Calculated properties

SnBa4P4 (P4_2/nmc, #137), for T = 300 K / r2SCAN+rVV10 / lattice thermal conductivity: 1.7 W/(m K) / isotopically pure lattice thermal conductivity: 1.7 W/(m K) / lattice thermal conductivity in 100 nm grains: 1.0 W/(m K) / lattice thermal diffusivity: 1.4 mm²/s / isochoric heat capacity: 1.20 MJ/(m³ K) / heat capacity weighted anharmonic linewidth percent of frequency: 3.1
PdBa6Se5 (C2/m, #12), for T = 300 K / r2SCAN+rVV10 / lattice thermal conductivity (a): 4.8 W/(m K) / lattice thermal conductivity (b): 4.3 W/(m K) / lattice thermal conductivity (c): 4.7 W/(m K)